First-principles data

| Formula | Symmetry | Method | Result |
|---|---|---|---|
| MgInGaTe4 | I-4 | r2SCAN+rVV10 | one-dimensional rms displacement of Mg atoms at 298 K 0.136 Å; one-dimensional rms displacement of In atoms at 298 K 0.128 Å; one-dimensional rms displacement of Ga atoms at 298 K 0.121 Å; one-dimensional rms displacement of Te atoms at 298 K 0.122 Å |
| Cu3SbSe3 | Pnma | r²SCAN | one-dimensional rms displacement of Cu atoms at 298 K 0.160 Å; one-dimensional rms displacement of Sb atoms at 298 K 0.123 Å; one-dimensional rms displacement of Se atoms at 298 K 0.114 Å |